Simulation summary

hybrid DFT (HSE06) predicts that Cl1 Ga1 Hg1 Te1 (P3m1) has a computed bandgap energy of 2.21 eV. DFT (LDA) gives Al1 O4 V1 (F-43m) (remark: doubtful) a hole eff. mass (directional harmonic avg.) of 1.714 m0. Boltzmann equation in r2SCAN+rVV10 predicts that CuAgAsP3 (P21/c) (temperature: 300) has a lattice thermal conductivity (κxx + κyy + κzz)/3 at 300 K (r2SCAN, BTE) of 1.51 W/m·K, a r2SCAN BTE mode-averaged phonon linewidth normalized by frequency at 300 K of 2.25 % and a proportion of κL due to wave-like phonon tunnelling at 300 K (Boltzmann equation, r2SCAN) of 10.67 %. rev-vdW-DF2 gives HfTi4S10 (P-3m1) an atomic volume of 19.5 A^3/atom. DFT (r2SCAN) predicts that NiRhZn2 (P4/mmm) has a worst-axis ρ0λ of 14.6 ×10⁻¹⁶ Ω m². DFT (PBEsol) predicts that KCsAl2Si2 (P4mm) has a computed bandgap energy of 0.00 eV. DFT (r2SCAN) predicts that Al1 Fe1 Hf1 Mn1 (F-43m) has a magnitude of the spin contribution to the hafnium magnetic moment in the presence of SOC of 0.32 μ_B and a total spin magnetization with SOC of 4.07 μB per formula unit. DFT (r2SCAN) predicts that Rh2AuBi2 (P4/mbm) has a worst-axis ρ0λ of 29.8 ×10⁻¹⁶ Ω m². PET-MAD-S 1.6 (machine-learned potential) gives La1 Pd1 Sn1 (P6_3/mmc) (remark: doubtful: it relaxed to a cell whose proportions differ from the given one's by over 8%) a formation enthalpy of -0.94 eV per atom. DD-RSH-CAM predicts that C5H8F4N2O (C2/c) has a computed smallest direct gap of 10.05 eV. hybrid DFT (HSE06) gives CsAgS (P-6m2) (on the lattice of RbAgS) a computed smallest direct gap of 1.836 eV. r2SCAN+rVV10 predicts that a Fm-3m lutetium monosulfide (100)/Pnma strontium stannate (101) stack, coincidence cell 2 (remark: this method failed a lab check: work of separation) has an interface separation energy of 2.97 J/m2.